First-principles data

| formula | symmetry | theory | resistivity times mean free path along worst axis [×10⁻¹⁶ Ω m²] |
|---|---|---|---|
| monoclinic Sc2Pt2In3Ga | No. 8 | r2SCAN meta-GGA | 29.0 |
| tetragonal Ir2HfIn | No. 139 | r2SCAN meta-GGA | 74.4 |